DFT results

A hydrogen interstitial in ordered Mg0.5Cd0.25Zn0.25Se (space group I-42m, #121) (Δμ at the growth limit of lowest defect ΔHf) was studied in r2SCAN+rVV10 with HSE06 band edges, where its defect formation energy at the valence band maximum (q = +1) equals 0.39 eV and its defect formation energy at the valence band maximum (q = -1) equals 3.88 eV.
Within DFT-r2SCAN, scandium niobate (space group C2/c, #15) is found to have a hole effective mass at 16° from the normal to the bc plane of 1.6 mₑ, a hole band mass in a direction inclined at 16° to [001] of 3.1 mₑ and a hole effective mass along b of 17 mₑ.
A silicon vacancy defect in Ag2BeSiS4 (space group I-4, #82) was studied in r2SCAN with HSE06 band edges (remark: further charges may be stable), where its (+2/+1) charge transition level above the VBM equals 0.71 eV, its (+2/+1) charge transition level below the CBM equals 2.67 eV, its (+1/0) charge transition level above the VBM equals 0.90 eV, its (+1/0) charge transition level below the CBM equals 2.49 eV, its (0/−2) charge transition level above the VBM equals 1.43 eV and its (0/−2) charge transition level below the CBM equals 1.95 eV.
Within r2SCAN+rVV10, MnSb3 (space group Im-3, #204) is found to have a Sb NQCC (absolute value) of 283 MHz and a maximum antimony nuclear quadrupole resonance (NQR) frequency of 78.6 MHz.